r²SCAN+rVV10 with HSE06 band edges gives orthorhombic Sr2Si (100) on orthorhombic GdAlO3 (110) (remark: 4f levels left out) a valence band offset ΔEv (positive if lower in GdAlO3) of 3.93 eV and a conduction band offset ΔEc (positive if lower in GdAlO3) of -2.11 eV.

r²SCAN+rVV10 with HSE06 band edges gives chalcopyrite CuAlTe2 (110) on cubic CdS (110) a valence band offset ΔEv (positive if lower in CdS) of 1.48 eV.

r²SCAN+rVV10 with HSE06 band edges gives P63/mmc InSe(0001) on Pnma Cs2S(101) a valence band offset ΔEv (positive if lower in Cs2S) of -0.977 eV and a conduction band offset ΔEc (positive if lower in Cs2S) of -3.07 eV.

r²SCAN+rVV10 with HSE06 band edges predicts that Fdd2 PdF4(110) on Pmn21 AgCd2GaS4(110) has a valence band offset ΔEv (positive if lower in AgCd2GaS4) of -0.82 eV and a conduction band offset ΔEc (positive if lower in AgCd2GaS4) of -0.09 eV.

r²SCAN+rVV10 with HSE06 band edges predicts that tetragonal Ba2ZrO4 (001) on zinc-blende AlSb (110) has a valence band offset ΔEv (positive if lower in AlSb) of -2.85 eV and a conduction band offset ΔEc (positive if lower in AlSb) of 0.21 eV.

r²SCAN+rVV10 with HSE06 band edges gives Pbam PbZrO3(001) on P-4m2 InGaAs2(001) [zincblende (100)] a valence band offset ΔEv (positive if lower in InGaAs2) of -1.85 eV and a conduction band offset ΔEc (positive if lower in InGaAs2) of 1.12 eV.

r²SCAN+rVV10 with HSE06 band edges gives R3m RbIO3(11-20) on Pnma Bi2S3(100) a valence band offset ΔEv (positive if lower in Bi2S3) of -0.692 eV.

r²SCAN+rVV10 predicts that cubic InSb (100) on tetragonal InGaSb2 (001) [zincblende (100)], fit 4 (remark: not checked against measurements) has a valence band offset ΔEv (positive if lower in InGaSb2) of -0.11 eV and a conduction band offset ΔEc (positive if lower in InGaSb2) of -0.08 eV.